Within r2SCAN+rVV10, AgRh2F12 (P-1) is found to have a vibrational free energy F_vib at T = 50 K of 55 meV atom⁻¹, a vibrational free energy F_vib at T = 100 K of 51 meV atom⁻¹, a vibrational free energy F_vib at T = 200 K of 37 meV atom⁻¹, a vibrational free energy F_vib at T = 298 K of 14 meV atom⁻¹, a vibrational free energy F_vib at T = 600 K of -94 meV atom⁻¹ and a vibrational free energy F_vib at T = 1000 K of -293 meV atom⁻¹. CoBO3 (R-3c) was studied in r2SCAN+U, where its vibrational free energy F_vib at T = 50 K equals 112 meV atom⁻¹, its vibrational free energy F_vib at T = 100 K equals 112 meV atom⁻¹, its vibrational free energy F_vib at T = 200 K equals 109 meV atom⁻¹, its vibrational free energy F_vib at T = 298 K equals 102 meV atom⁻¹, its vibrational free energy F_vib at T = 600 K equals 51 meV atom⁻¹ and its vibrational free energy F_vib at T = 1000 K equals -65 meV atom⁻¹.